First-principles data

At the r2SCAN+rVV10 level, C8H12CaN2O8 in P21/c, no. 14 shows a mean Bader charge (Ca) of 1.68 e, a mean Bader charge (C) of 0.99 e, a mean Bader charge (O) of -1.29 e, a mean Bader charge (N) of -1.31 e and a mean Bader charge (H) of 0.28 e. At the HSE06 + SOC level, holes in Bi2O3 in P-421c shows a Seebeck coefficient at 600 K (doping 1e+18 per cm³) of 809 μV/K, a Seebeck coefficient at 600 K (doping 1e+19 per cm³) of 610 μV/K, a Seebeck coefficient at 600 K (doping 1e+20 per cm³) of 413 μV/K and a Seebeck coefficient at 600 K (doping 1e+21 per cm³) of 223 μV/K. At the r2SCAN, with a whole hole level, Li2Mn3P9O28 in P-1, no. 2 shows a cross-section at the first peak of the P K edge with a whole hole of 0.631 Mb, a first peak of the P K edge with a whole hole of 2152.1 eV, a first inflection of the P K edge with a whole hole of 2151.4 eV and a tallest peak of the P K edge with a whole hole of 2152.1 eV. According to HSE06 + SOC, CaHgSn in P63mc, no. 186 has a undoped carriers of each sign (300 K) of 1.7e+20 per cm³, a undoped carriers of each sign (600 K) of 2e+20 per cm³ and a undoped carriers of each sign (900 K) of 2.5e+20 per cm³. At the DFT (r2SCAN) level, B2 FeRh in Pm-3m shows an absorption of a small sphere in water (400 to 700 nm) of 9.2 μm²/μm³ and an absorption of a small sphere in water (700 to 1350 nm) of 5.0 μm²/μm³. According to DFT (r2SCAN), Y2Ga2Sn in P4/mbm, no. 127 has a states at Fermi level with spin-orbit coupling of 0.32 per eV per atom. At the r2SCAN + SOC level, CrTiSbO6 in P42nm, no. 102 shows an orbital moments (spins along c, Cr) of -0.026 μB and an orbital moments (spins along a, Cr) of -0.027 μB. At the DFT (r2SCAN) level, Sn3O4 (tritin tetroxide) in P42/mbc, no. 135 (300 K) shows a cubic forces at classical thermal displacements percent of harmonic of 17, a four phonon percent of heat carrying phonons scattering of 8 and a tunnelling percent of conductivity of 5. According to PET-OMAD-S (machine-learned potential), Ga2AlPTe3 in Cm, no. 8 has a shear modulus (Hill average) of 25.14 GPa, a Young's modulus (Hill average) of 62.95 GPa, a Poisson's ratio (Hill average) of 0.252, a longitudinal speed of sound in a polycrystal of 3.862 km/s, a transverse speed of sound in a polycrystal of 2.224 km/s and an elastic Debye temperature of 244.8 K. According to r2SCAN+rVV10, Cs2AuHgCl in P4/nmm, no. 129 has a volume of 37.2 Å³ per atom. According to DFT (r2SCAN), a randomly substituted solid solution of ZnS0.967O0.033 in P63mc, no. 186 has a formation energy of -0.99 eV per atom. According to DFT (r2SCAN), Rb2ScSi4O10F in P21/m has an energy above hull of 0.0 meV/atom, a cohesive energy of 6.09 eV/atom and a density of 3.19 g/cm³. At the DFT (r2SCAN) level, FrBO2 in R-3c, no. 167 shows an energy above hull of 0.0 meV/atom, a density of 5.47 g/cm³ and a formation energy with spin-orbit coupling of -2.379 eV/atom. According to OFR2, CoCuAl in I4mm, no. 107 (+1.5% axial strain along [100] at fixed cross-section) has a density of states within about 0.2 eV of the Fermi level of 0.469 states/eV per atom and a mean Fermi velocity of 4.004 10⁵ m/s. According to DFT (r2SCAN), Ni2TiO4 in Cmmm has a formation energy of -2.01 eV per atom. At the DFT (r2SCAN) level, LaScCu2Ge2 in P-3m1, no. 164 shows a unscreened plasma energy of free electrons of 2.63 eV, a least unscreened plasma energy over polarisations of 1.76 eV, a lowest plasmon of 14.36 eV, a sunlight absorbed by an opaque piece of 52 %, a daylight through a 10 nm film of 26 % and a width of hyperbolic range of 0.00 eV. At the r2SCAN+rVV10 with HSE06 band edges level, a cubic NaCl(100)/monoclinic Gd3BiO3(100) junction (remark: 4f levels left out) shows a valence offset (film less substrate) of -6.06 eV and a conduction offset (film less substrate) of 0.000342 eV. At the DFT (r2SCAN) level, Sc2Te in Immm shows a resistivity times mean free path along worst axis of 52.2 ×10⁻¹⁶ Ω m². According to r2SCAN+rVV10, Rb3Ba2US6 in C2/m has a net magnetic moment of 0.08 μB per atom. According to DFT (PBEsol), δ-NbNi3 ((010) in-plane biaxial strain of +1.6%) has a lowest optical phonon at the zone centre (negative if imaginary) of 134.0 cm⁻¹. According to DFT (r2SCAN), Y2Au in Cmc21, no. 36 has a resistivity times mean free path along worst axis of 35.9 ×10⁻¹⁶ Ω m². According to hybrid DFT (HSE06), TaSe4 in P4/mcc, no. 124 has a theoretical band gap of 0.00 eV. According to r2SCAN, quasi-harmonic to first order, Si3C in P-4m2 has a mean linear thermal expansion at 300 K by r2SCAN of 3.0 10⁻⁶/K, a mean linear thermal expansion from 300 to 1000 K by r2SCAN of 4.4 10⁻⁶/K, a mean Grüneisen parameter at 300 K by r2SCAN of 0.58 and a thermal pressure coefficient at 300 K by r2SCAN of 1.17 MPa/K. At the DFT (r2SCAN) level, Ba3Cu2Ga9 in Immm, no. 71 shows an interband ε2 (3 eV) of 13 and an interband ε2 (5 eV) of 6.0. At the DD-RSH-CAM level, Tl on Pb's site in alpha-PbO in P4/nmm (remark: further charges may be stable) shows a transition level above valence band (+1/0) of 0.43 eV, a transition level below conduction band (+1/0) of 1.94 eV, a transition level above valence band (0/-1) of 0.66 eV and a transition level below conduction band (0/-1) of 1.71 eV. At the DFT (PBEsol) level, CaYPt4Zn2 in P-6m2, no. 187 shows a lowest optical phonon at the zone centre (negative if imaginary) of 53.31 cm⁻¹, a resistivity from phonons at 300 K (in the basal plane) of 17.00 μΩ cm, a resistivity from phonons at 300 K (along c) of 45.57 μΩ cm, an electron-phonon coupling constant λ of 0.383 and an electrons' mean free path at 300 K of 7.417 nm. According to N12, TaNb3B3C in Cm, no. 8 (remark: doubtful: the cell and its end members may not have kept one structure) has an energy of mixing from TaNb3B4 and TaNb3C4 in the Cm structure of 170.1 meV/atom. At the hybrid DFT (HSE06) level, the point defect Fe_Si in amorphous Zr–Si–O (16.7 at.% Zr, 16.7 at.% Si and 66.7 at.% O) (average over sites) (remark: this method missed its lab check; a learned potential made the glass) shows a vertical level above valence band (charge 0 to -1) of 3.05 eV, a vertical level below conduction band (charge 0 to -1) of 2.52 eV, a vertical level above valence band (charge -1 to 0) of 0.36 eV, a vertical level below conduction band (charge -1 to 0) of 5.17 eV, a vertical level above valence band (charge -1 to -2) of 5.15 eV and a vertical level below conduction band (charge -1 to -2) of 0.40 eV. According to DFT (r2SCAN), Eu3Rh2B2N3 in I4/mmm, no. 139 has a site moments (Rh) of -0.08 μB. According to MVS, ZrSi3C4 in Amm2, no. 38 has a hole mass (harmonic mean over directions) of 1.271 m_e. According to DFT (r2SCAN), Gd2Ru2In in Immm, no. 71 (remark: the magnetic order is undecided) has a largest atomic moment of 7.12 μB, a magnetisation of 1.52 T, a size of the spin polarisation at Fermi level of 16 % and a lead of parallel spins over the best other order of 6 meV per magnetic atom. According to DFT (r2SCAN), Tc2N in P63/mmc, no. 194 has a resistivity at 300 K of a square wire 8 nm wide in r2SCAN, with any correction for spin-orbit coupling of 28.6 μΩ cm, a Drude lifetime of the electrons at 300 K in r2SCAN, with any correction for spin-orbit coupling of 6.8 fs, a phonon-limited resistivity at 77 K by Ziman's formula in r2SCAN, with any correction for spin-orbit coupling of 2.15 μΩ cm, a plasma energy in r2SCAN, with any correction for spin-orbit coupling of 5.35 eV, a rise of the phonon-limited resistivity with temperature at 300 K in r2SCAN, with any correction for spin-orbit coupling of 0.422 % per K and a ratio of the highest to the lowest resistivity by direction in r2SCAN, with any correction for spin-orbit coupling of 1.14.